Computed values

formula & space group & functional & remark & result \\
\hline
CsHoS2 & R-3m & r²SCAN+rVV10 & - & conventional cell volume (hexagonal axes, Z = 3) 338.4 Å³; volume per atom 28.20 Å³ \\
Zr9Ta4Pt & P63/mmc & DFT-r2SCAN & - & unit cell volume 609.0 Å³; number of formula units Z 2 \\
rhombohedral silicon dioxide & R$\bar{3}$m, no. 166 & r²SCAN+rVV10 & - & conventional cell volume (hexagonal axes, 36 atoms) 519.8 Å³ \\
tetragonal MgNi$_2$Zr & P4/mmm, no. 123 & DFT-PBEsol & - & conventional cell volume (Z = 1) 59.24 Å³; volume per atom 14.81 Å³ \\
monoclinic AgCu$_2$O$_{10}$S$_2$ & C2/m, no. 12 & DFT-PBEsol & doubtful: a label or description may not fit the structure that was computed & unit cell volume 365.5 Å³; number of atoms in the cell 30 \\
cuprite-type Ag2O & Pn-3m & PET-OMAD-S (machine-learned potential) & - & cell volume 104.5 Å³; number of formula units Z 2; volume per atom 17.42 Å³ \\
alpha-iron tetraphosphide & - & DFT-PBE & - & volume of the conventional unit cell 435.9 Å³; number of formula units Z 6 \\
tetragonal AlGaNP & I$\bar{4}$m2, no. 119 & DFT (LDA) & - & conventional cell volume (16 atoms) 202.3 Å³; volume per atom 12.64 Å³ \\